compound  symmetry  method  result
RbInSbH  P3m1  WC  cell volume V 115.9 Å³; number of atoms in the cell 4
Ca2Si2As2PBr3  Cm  PET-OMat-S (machine-learned potential)  cell volume V (Z = 2) 555.6 Å³; volume per atom 27.78 Å³
LiPdAu3C6N6  P312  DFT (PBEsol)  cell volume V (Z = 1) 260.0 Å³
Sc2PdCuIn4  Amm2  r2SCAN meta-GGA  cell volume V 321.4 Å³; number of atoms in the cell 16; volume per atom 20.09 Å³
alpha-AgGaO2  R-3m  PET-OMAD-S (machine-learned potential)  cell volume V (hexagonal axes) 143.1 Å³; number of formula units Z 3
CsHgIBr2  P21/m  r2SCAN+rVV10  cell volume V 371.9 Å³; number of atoms in the cell 10; volume per atom 37.19 Å³
Ca2Pd5As2  P4/mmm  r2SCAN meta-GGA  cell volume V (9 atoms) 162.4 Å³
PtGe  P63/mmc  r2SCAN meta-GGA  cell volume V 68.58 Å³; number of atoms in the cell 4
zinc blende SiGe  -  WC  cell volume V 171.5 Å³; number of atoms in the cell 8
Hf2B3  Cmcm  r2SCAN meta-GGA  cell volume V (20 atoms) 221.6 Å³; volume per atom 11.08 Å³
Mg4RhAu  Cmmm  SCAN  cell volume V (12 atoms) 208.1 Å³
BeZnSeTe  P3m1  DFT-LDA  cell volume V 85.57 Å³; number of formula units Z 1
angelellite (Fe4O3(AsO4)2)  -  r2SCAN+U  cell volume V 190.7 Å³; number of atoms in the cell 17
Cs2Hg3S4  Ibam  r2SCAN+rVV10  cell volume V (36 atoms) 1045 Å³; volume per atom 29.03 Å³
antiperovskite Mn3GaC  Pm-3m  DFT (PBEsol)  cell volume V (5 atoms) 53.26 Å³; volume per atom 10.65 Å³
Pb4S3Te  Amm2  PET-MAD-S 1.6 (machine-learned potential)  cell volume V (16 atoms) 466.6 Å³; volume per atom 29.16 Å³
ZrIr4Zn2Ge  P4/mmm  r2SCAN meta-GGA  cell volume V (Z = 1) 117.2 Å³
PtFe  R-3m  DFT (PBE)  cell volume V (hexagonal axes) 84.77 Å³; number of atoms in the cell 6
Ag2TaV2Se6  C2/m  r2SCAN meta-GGA  cell volume V 469.9 Å³; number of formula units Z 2
Al2S2Se  I41md  r2SCAN meta-GGA  cell volume V 491.3 Å³; number of formula units Z 4
Pt3C  R-3c  DFT (PBEsol)  cell volume V (hexagonal axes) 317.2 Å³; number of formula units Z 6
Ag2FeSnS4  I-42m  SevenNet-0 (machine-learned potential)  cell volume V 370.0 Å³; number of formula units Z 2
NaAg3HfS4  Imm2  r2SCAN meta-GGA  cell volume V (36 atoms) 951.1 Å³
TiHfMoSi6  P2  MACE-MPA-0 (machine-learned potential)  cell volume V 131.2 Å³; number of atoms in the cell 9